B2 CoGa (space group Pm-3m) | DFT-PBE | bulk modulus: 177 GPa
Fe4AlGe3 (space group R3) | DFT (r2SCAN) | bulk modulus: 130 GPa
Y3ZrB8 (space group P6/mmm) | DFT-PBEsol | bulk modulus: 189 GPa
InGaN2 (space group P-4m2), -1.2% uniaxial strain along [001] | DFT-PBEsol | bulk modulus: 162 GPa
Tl2Hg3Se4 (space group P2/c) | r2SCAN+rVV10 | bulk modulus: 33 GPa
KBS2 (space group C2/c) | r2SCAN+rVV10 | bulk modulus: 27 GPa
chalcopyrite-type LiPN2 | DFT-PBEsol | bulk modulus: 138 GPa
HfNF (space group P21/m) | DFT (r2SCAN) | bulk modulus: 158 GPa
Hf2Ti2Ag3 (space group I4/mmm) | DFT (r2SCAN) | bulk modulus: 115 GPa
Sc2Ni3Si (space group P63/mmc) | DFT-PBE | bulk modulus: 143 GPa
Pt3Au (space group Pm-3m) | DFT-PBEsol | bulk modulus: 258 GPa
MgTi2Cu2P4 (space group P-3m1) | DFT (r2SCAN) | bulk modulus: 118 GPa